First-principles data

* GaAg2BTe4 [I-4, no. 82]: DFT-PBEsol density 6.295 g/cm³, mean distance to the nearest neighbour 2.441 Å, lattice constant a 6.114 Å, lattice constant c 11.39 Å, mean distance from Te to its nearest neighbour 2.282 Å
* Fe3Li2O5 [Pnna, no. 52]: r2SCAN+U density 3.89 g/cm³, energy above competing phases 35 meV/atom
* AlCuSi2P4 [I-4, no. 82]: DFT (r2SCAN) density 3.05 g/cm³, energy above competing phases -9 meV/atom, cohesive energy 4.21 eV/atom
* SrK6I8 [Fm-3m, no. 225]: DFT (r2SCAN) density 3.13 g/cm³, energy above competing phases 1 meV/atom, cohesive energy 2.89 eV/atom